First-principles data

arsenopyrite-type FeAsTe by DFT (PBEsol) -> formation energy from the elements -0.33 eV atom⁻¹
Cs2Cu2Sb2Se5 [P-1] by r2SCAN+rVV10 -> bulk-to-shear modulus ratio 2.11, longitudinal elastic wave velocity (vl) 2.67 km s⁻¹, speed of sound (transverse waves) 1.44 km s⁻¹, average speed of sound 1.61 km s⁻¹, θD 154 K, amorphous limit of the lattice thermal conductivity 0.32 W/mK
InSeS [P2₁/c] by r2SCAN+rVV10 -> linear pressure coefficient of Eg -24.2 meV/GPa, calculated hydrostatic deformation potential of the gap (dE_g/dlnV) 0.84 eV, calculated dE_g^dir/d ln V 0.24 eV, K 34.6 GPa
TaNi₂S₃ [P2₁/m] by r2SCAN+rVV10 (remark: metallic, and in good metals electrons carry most of the heat) -> bulk-to-shear modulus ratio 1.90, longitudinal elastic wave velocity (vl) 3.63 km s⁻¹, speed of sound (transverse waves) 2.02 km s⁻¹, average speed of sound 2.25 km s⁻¹, θD 261 K, amorphous limit of the lattice thermal conductivity 0.65 W/mK
Rb₂Ag₂HgCl₆ [R3̄m] by HSE06 hybrid DFT -> calculated smallest valence-to-conduction band separation at the same k-point 2.26 eV, bandgap calculated with spin–orbit coupling (SOC) 2.19 eV, calculated minimum direct band gap with spin-orbit coupling 2.19 eV
Pt₃Ge₂Si₂ [C2/m] by r2SCAN meta-GGA -> unscreened Drude plasma frequency ħω_p 4.81 eV, minimum Drude plasma frequency over polarization directions 3.56 eV, ħω of the lowest plasmon 20.11 eV, solar absorptivity of the opaque material 43 %, visible transmittance T_vis at a film thickness of 10 nm 23 %, hyperbolic bandwidth 0.00 eV
LaV(PO4)2 [C2] by r2SCAN+U -> total magnetic moment per atom 0.00 μB per atom
LiSr₃OsO₆ [R3̄c] by r2SCAN meta-GGA -> Bader volume averaged over Li sites 3.5 Å3, Bader volume averaged over Sr sites 16.3 Å3, Bader volume averaged over Os sites 10.5 Å3, Bader volume averaged over O sites 14.6 Å3
Na4Zn2SnGeS8 [P1] by r2SCAN+rVV10 -> density ρ 3.10 g/cc, energy relative to the most stable decomposition products 42 meV per atom, atomisation energy per atom 3.47 eV atom⁻¹
Zr5NiZn4 [P4/mmm] by r2SCAN meta-GGA -> B0 117 GPa
RbBiSeS [R3m] by r2SCAN+rVV10 -> calculated smallest valence-to-conduction band separation at the same k-point 1.95 eV, bandgap calculated with spin–orbit coupling (SOC) 1.03 eV
Dy2Co(SO4)2(TeO3)2 [P-1] by r2SCAN+U -> shear modulus G 30.6 GPa, Young's modulus E 76.3 GPa, Poisson's ratio 0.25, density ρ 5.40 g/cc, K 45.0 GPa, universal elastic anisotropy index 1.7